{"compound": "pyrochlore silver metaantimonate", "method": "r2SCAN", "volume of the unit cell [Å³]": 1088, "number of formula units Z": 16}
{"compound": "Fe4 Ta1 W1", "space_group": "P-3m1", "method": "PBEsol", "remark": "doubtful", "unit cell volume (12 atoms) [Å³]": 144.7, "volume per atom [Å³]": 12.06}
{"compound": "γ-GaSe", "space_group": "R3m", "method": "r2SCAN", "volume of the unit cell (hexagonal axes) [Å³]": 308.4, "number of atoms in the cell": 12}
{"compound": "Cu3 Rh2", "space_group": "I4/mmm", "method": "PBEsol", "unit-cell volume (Z = 2) [Å³]": 123.5}
{"compound": "Fe3 Pt12 Ru1", "space_group": "P4/mmm", "method": "r2SCAN", "unit-cell volume [Å³]": 236.0, "number of formula units Z": 1}
{"compound": "C1 Ge3 Si2", "space_group": "P3m1", "method": "r2SCAN+SOC", "conventional cell volume [Å³]": 109.1, "number of formula units Z": 1, "volume per atom [Å³]": 18.18}
{"compound": "B1 magnesium monoxide", "method": "optB88-vdW", "volume of the unit cell (8 atoms) [Å³]": 77.40}
{"compound": "Ba1 Cd1 Ga2 Zn1", "space_group": "Imm2", "method": "r2SCAN+SOC", "conventional cell volume [Å³]": 235.2, "number of atoms in the cell": 10}
{"compound": "famatinite-type In3GaAs4", "method": "r2SCAN", "unit cell volume [Å³]": 431.3, "number of formula units Z": 2}
{"compound": "stannic sulfide (SnS2)", "space_group": "Fd-3m", "method": "PBEsol", "unit cell volume [Å³]": 1112, "number of atoms in the cell": 48}
{"compound": "WCu7", "space_group": "Fm-3m", "method": "MACE-MPA-0 (machine-learned potential)", "cell volume [Å³]": 403.6, "number of formula units Z": 4}
{"compound": "As4 C1 Zr4", "space_group": "I4/mmm", "method": "PET-OMat-S (machine-learned potential)", "unit cell volume [Å³]": 477.5, "number of atoms in the cell": 18, "volume per atom [Å³]": 26.53}
{"compound": "antimony sulphoiodide (SbSI)", "space_group": "Pnma", "method": "PBE+D3(BJ)", "unit cell volume [Å³]": 345.9, "number of formula units Z": 4}
{"compound": "La1 Nb3 O6", "space_group": "Immm", "method": "r2SCAN", "unit cell volume [Å³]": 514.0, "number of atoms in the cell": 40}
{"compound": "lithium aluminum diselenide (LiAlSe2)", "space_group": "Cm", "method": "r2SCAN", "volume of the unit cell (Z = 2) [Å³]": 184.2}
{"compound": "Bi1 Cl6 Ga1", "space_group": "R-3", "method": "r2SCAN", "conventional cell volume (hexagonal axes, 24 atoms) [Å³]": 600.3}
{"compound": "Au1 Cs5 O2 S1", "space_group": "P4/mmm", "method": "MACE-MPA-0 (machine-learned potential)", "cell volume (Z = 1) [Å³]": 342.1}
{"compound": "Au1 C3 Hg1 N3 Tl1", "space_group": "C2/m", "method": "r2SCAN+rVV10", "cell volume V [Å³]": 670.0, "number of atoms in the cell": 36}
{"compound": "LiScMg2Sn2", "space_group": "P-4m2", "method": "r2SCAN+rVV10", "unit cell volume (6 atoms) [Å³]": 152.1}
{"compound": "Hg2 Se1 Te2 Zn1", "space_group": "P3m1", "method": "PET-OMat-S (machine-learned potential)", "unit cell volume [Å³]": 194.4, "number of atoms in the cell": 6, "volume per atom [Å³]": 32.39}
{"compound": "titanium orthosilicate (TiSiO4)", "space_group": "Cmmm", "method": "PBEsol+U", "volume of the unit cell [Å³]": 109.6, "number of formula units Z": 2}
{"compound": "Au4 Cu1 Si1", "space_group": "P-1", "method": "r2SCAN", "unit cell volume (Z = 2) [Å³]": 201.4}
{"compound": "Ru1 Tc1 Y1", "space_group": "Ima2", "method": "r2SCAN", "conventional cell volume [Å³]": 217.1, "number of formula units Z": 4}
{"compound": "Nd3Tl", "space_group": "Pm-3m", "method": "PBE", "cell volume V [Å³]": 124.2, "number of formula units Z": 1, "volume per atom [Å³]": 31.04}
{"compound": "Cd2MgSe2Te", "space_group": "P3m1", "method": "PET-MAD-S 1.6 (machine-learned potential)", "unit cell volume [Å³]": 181.6, "number of formula units Z": 1}
{"compound": "rhombohedral LaAlO3", "space_group": "R-3c", "method": "PET-OMat-S+D3(BJ) (machine-learned potential)", "conventional cell volume (hexagonal axes) [Å³]": 327.0, "number of formula units Z": 6}
{"compound": "Cs2 F6 K1 Mn1", "space_group": "Fm-3m", "method": "RPBE", "cell volume V (Z = 4) [Å³]": 850.4}
{"compound": "Cr1 Ga4 Ge1", "space_group": "I4/mcm", "method": "r2SCAN", "conventional cell volume (24 atoms) [Å³]": 417.4}
{"compound": "orthorhombic Ba2EuCu3O7", "method": "r2SCAN", "volume of the conventional unit cell (Z = 1) [Å³]": 174.2, "volume per atom [Å³]": 13.40}
{"compound": "Ag1 Fe2 Na1 S4", "space_group": "P21", "method": "r2SCAN", "unit cell volume [Å³]": 350.1, "number of formula units Z": 2}
{"compound": "C2 Ta3 Ti1", "space_group": "P3m1", "method": "r2SCAN", "unit cell volume (Z = 1) [Å³]": 81.74, "volume per atom [Å³]": 13.62}
{"compound": "alpha-PbO2-type GeO2", "space_group": "Pbcn", "method": "r2SCAN", "unit cell volume [Å³]": 110.0, "number of atoms in the cell": 12, "volume per atom [Å³]": 9.171}